* CuScO2, doped with 10^20.1 cm⁻³ Mg, grown at 1100 °C with anion share 0.8 and copper share 1: HSE06 defect energies in mass-action equilibrium dopant supersaturation -0.0525 eV